Hf2Sr3O7 in Ccce by DD-r2SCANH with spin-orbit coupling → minimum direct energy gap less the fundamental gap with the dielectric-dependent hybrid DD-r²SCANH 0.00 eV
TlCuSe4 in Pna21 by DD-r2SCANH with spin-orbit coupling → minimum direct energy gap less the fundamental gap with the dielectric-dependent hybrid DD-r²SCANH 0.01 eV
MoLu2Ba3O9 in P-3m1 by DD-r2SCANH with spin-orbit coupling → minimum direct energy gap less the fundamental gap with the dielectric-dependent hybrid DD-r²SCANH 0.00 eV
Ca2CuAlAs2Se in P2/m by DD-r2SCANH with spin-orbit coupling → minimum direct energy gap less the fundamental gap with the dielectric-dependent hybrid DD-r²SCANH 0.00 eV
defect chalcopyrite zinc gallium selenide in I-4 by DD-r2SCANH with spin-orbit coupling → minimum direct energy gap less the fundamental gap with the dielectric-dependent hybrid DD-r²SCANH 0.00 eV
Al7P5Se3 in P3m1 by DD-r2SCANH with spin-orbit coupling → minimum direct energy gap less the fundamental gap with the dielectric-dependent hybrid DD-r²SCANH 0.03 eV
NbTiBiO6 in P1 by DD-r2SCANH with spin-orbit coupling → minimum direct energy gap less the fundamental gap with the dielectric-dependent hybrid DD-r²SCANH 0.21 eV
ZnLuPO in R-3m by DD-r2SCANH with spin-orbit coupling → minimum direct energy gap less the fundamental gap with the dielectric-dependent hybrid DD-r²SCANH 0.06 eV